DFT results

FeSrBaO4 [No. 63] / r²SCAN+U / E_above_hull 18 meV/atom / total DOS at the Fermi energy 0.08 per eV per atom / band value of the electronic specific heat coefficient 1.33 mJ/(mol K²) / density ρ 5.78 g/cm³
ScMn5Pt6 [Cmmm] / r2SCAN meta-GGA / E_above_hull 21 meV/atom / cohesive energy (E_coh) 5.36 eV per atom / total DOS at the Fermi energy 0.25 per eV per atom / band value of the electronic specific heat coefficient 7.1 mJ/(mol K²) / density ρ 13.6 g/cm³ / spin-orbit-corrected formation energy per atom -0.813 eV per atom
CuIrY2 [No. 123] / r2SCAN meta-GGA / E_above_hull 60 meV/atom / cohesive energy (E_coh) 5.39 eV per atom / total DOS at the Fermi energy 0.58 per eV per atom / band value of the electronic specific heat coefficient 5.48 mJ/(mol K²) / density ρ 8.89 g/cm³ / spin-orbit-corrected formation energy per atom -0.565 eV per atom
Cu3Pt2Ca [No. 191] / r2SCAN meta-GGA / E_above_hull 75 meV/atom / cohesive energy (E_coh) 4.63 eV per atom / total DOS at the Fermi energy 0.34 per eV per atom / band value of the electronic specific heat coefficient 4.80 mJ/(mol K²) / density ρ 10.71 g/cm³ / spin-orbit-corrected formation energy per atom -0.418 eV per atom
SnPdCuS4 [No. 74] / r2SCAN meta-GGA / E_above_hull 22 meV/atom / cohesive energy (E_coh) 3.72 eV per atom / total DOS at the Fermi energy 0.27 per eV per atom / band value of the electronic specific heat coefficient 4.41 mJ/(mol K²) / density ρ 5.17 g/cm³ / spin-orbit-corrected formation energy per atom -0.420 eV per atom
Ga8CoSc2 [No. 123] / r2SCAN meta-GGA / E_above_hull 0.0 meV/atom / cohesive energy (E_coh) 3.69 eV per atom / total DOS at the Fermi energy 0.32 per eV per atom / band value of the electronic specific heat coefficient 8.4 mJ/(mol K²) / density ρ 6.60 g/cm³
Ti5ScN6 [No. 12] / r2SCAN meta-GGA / E_above_hull 9 meV/atom / cohesive energy (E_coh) 6.66 eV per atom / total DOS at the Fermi energy 0.36 per eV per atom / band value of the electronic specific heat coefficient 10.2 mJ/(mol K²) / density ρ 5.23 g/cm³
Ni3Hf4As8 [No. 115] / r2SCAN meta-GGA / E_above_hull 36 meV/atom / cohesive energy (E_coh) 4.88 eV per atom / total DOS at the Fermi energy 0.26 per eV per atom / band value of the electronic specific heat coefficient 9.3 mJ/(mol K²) / density ρ 9.86 g/cm³ / spin-orbit-corrected formation energy per atom -0.723 eV per atom
AlMoP [No. 107] / r2SCAN meta-GGA / E_above_hull 84 meV/atom / cohesive energy (E_coh) 4.72 eV per atom / total DOS at the Fermi energy 0.08 per eV per atom / band value of the electronic specific heat coefficient 0.57 mJ/(mol K²) / density ρ 6.15 g/cm³
Ta3YC4 [No. 65] / r2SCAN meta-GGA / E_above_hull 35 meV/atom / cohesive energy (E_coh) 7.94 eV per atom / total DOS at the Fermi energy 0.27 per eV per atom / band value of the electronic specific heat coefficient 5.20 mJ/(mol K²) / density ρ 11.74 g/cm³ / spin-orbit-corrected formation energy per atom -0.632 eV per atom
IrBiPb2O8 [No. 65] / r2SCAN meta-GGA / E_above_hull 73 meV/atom / cohesive energy (E_coh) 4.10 eV per atom / total DOS at the Fermi energy 0.24 per eV per atom / band value of the electronic specific heat coefficient 6.8 mJ/(mol K²) / density ρ 9.48 g/cm³ / spin-orbit-corrected formation energy per atom -0.877 eV per atom
PaIrAl [P-62m] / r2SCAN meta-GGA / E_above_hull 0.0 meV/atom / cohesive energy (E_coh) 6.66 eV per atom / total DOS at the Fermi energy 0.49 per eV per atom / band value of the electronic specific heat coefficient 3.48 mJ/(mol K²) / density ρ 12.96 g/cm³ / spin-orbit-corrected formation energy per atom -1.002 eV per atom